Crystal & Symmetry & Case & Method & Result \\
\hline
hcp Mg & P63/mmc & - & PBE+rVV10L & c-axis resistivity–mean free path product 9.213 10⁻¹⁶ Ω m² \\
D022 Al$_{3}$Nb & - & - & PBEsol & c-axis resistivity–mean free path product 60.71 10⁻¹⁶ Ω m² \\
CaP$_{2}$Ru$_{2}$ & I4/mmm & - & PBEsol & c-axis resistivity–mean free path product 13.51 10⁻¹⁶ Ω m² \\
3C-Ag & - & (001)-plane biaxial strain: +1.5%, cell clamped out of plane & r2SCAN & c-axis resistivity–mean free path product 8.647 10⁻¹⁶ Ω m²; energy difference ΔE with respect to the unstrained lattice 4.471 meV/atom; average of the two in-plane principal stresses (tension taken as positive) 2.708 GPa \\
silver subfluoride (Ag2F) & P-3m1 & - & r2SCAN & c-axis resistivity–mean free path product 100.5 10⁻¹⁶ Ω m² \\
LaNi2B2C & I4/mmm & - & PBEsol & c-axis resistivity–mean free path product 18.60 10⁻¹⁶ Ω m² \\
cubic O$_{3}$Re & - & biaxial ε$_{∥}$ = -2%, (111) plane & r2SCAN & c-axis resistivity–mean free path product 12.46 10⁻¹⁶ Ω m²; energy difference ΔE with respect to the unstrained lattice 10.79 meV/atom; average of the two in-plane principal stresses (tension taken as positive) -6.637 GPa \\
TaW$_{2}$ & P-3m1 & - & PBEsol & c-axis resistivity–mean free path product 8.394 10⁻¹⁶ Ω m² \\
LaNi$_{2}$Si$_{2}$ & I4/mmm & - & PBEsol & c-axis resistivity–mean free path product 9.948 10⁻¹⁶ Ω m² \\
Be & P63/mmc & - & r2SCAN & c-axis resistivity–mean free path product 25.62 10⁻¹⁶ Ω m² \\
AlCoPtTi & P4mm & - & PBEsol & c-axis resistivity–mean free path product 32.69 10⁻¹⁶ Ω m² \\
L12 Ga$_{3}$Sc & Pm-3m & (111)-plane biaxial strain: -2.25%, cell clamped out of plane & r2SCAN & c-axis resistivity–mean free path product 9.094 10⁻¹⁶ Ω m²; energy difference ΔE with respect to the unstrained lattice 11.16 meV/atom; average of the two in-plane principal stresses (tension taken as positive) -4.774 GPa \\
L11 CuPt & R-3m & - & r2SCAN & c-axis resistivity–mean free path product 15.27 10⁻¹⁶ Ω m² \\
Mo2N & P42/mnm & - & r2SCAN & c-axis resistivity–mean free path product 8.538 10⁻¹⁶ Ω m² \\
N$_{3}$NbTa$_{2}$ & P-62m & - & r2SCAN & c-axis resistivity–mean free path product 37.24 10⁻¹⁶ Ω m² \\
B$_{2}$CNi$_{2}$Y & I4/mmm & biaxial ε$_{∥}$ = -1%, (001) plane & PBEsol & c-axis resistivity–mean free path product 10.35 10⁻¹⁶ Ω m²; energy difference ΔE with respect to the unstrained lattice 2.167 meV/atom; average of the two in-plane principal stresses (tension taken as positive) -3.179 GPa \\